Computed values

| formula | space group | case | method | result |
|---|---|---|---|---|
| C7H11MnN5O7 | P-1 | - | r2SCAN+rVV10 | G-modulus 7.9 GPa; Young's modulus (Y) 21.1 GPa; transverse contraction ratio 0.34; crystallographic density Dx 1.90 g/cm3; B 17.3 GPa; A^U 3.3 |
| W2CoYO8 | P2 | - | HSE06 | maximum absolute site-projected moment within Co spheres 2.58 μ_B; maximum absolute site-projected moment within W spheres 0.36 μ_B |
| Bi2TeSe2 | Immm | - | r2SCAN+rVV10 | electron effective mass 0.11 m_0 |
| Ga2CoLa | Cmmm | - | r2SCAN + spin-orbit coupling | orbital moment μL of Co for spins parallel to the c axis 0.084 μ_B |
| BiPd2Y5 | I4/mcm | - | r2SCAN | shortest Y–Pd bond length 2.99 Å; shortest Y–Bi bond length 3.33 Å |
| CoMgBaF6 | C2/c | (111) face, F-terminated, with F and Mg beneath, from the bulk band edges | HSE06 | surface electron affinity χ 1.69 eV |
| LiIn2Al3S8 | R3m | - | r2SCAN+rVV10 | formation energy per atom -1.14 eV/atom |
| Mn2GeBr6 | P-31m | - | r2SCAN+rVV10 | net spin moment 1.11 Bohr magnetons per atom |